Simulation summary

Calculations on carbon on the antimony site (C<sub>Sb</sub>) in K<sub>2</sub>AgSb in Cmcm, No. 63 with r2SCAN+rVV10 with HSE06 band edges yield an unpaired electron count at charge +1 of 2, an unpaired electron count at charge 0 of 1 and an unpaired electron count at charge -1 of 0.00.

Calculations on P6/mmm TaB2(10-12) on Fm-3m BaTe(100) with r2SCAN+rVV10 with HSE06 band edges (remark: this method failed a lab check: a barrier's change between two metals on one substrate) yield an n-SBH of 0.26 eV and a p-SBH of 1.78 eV.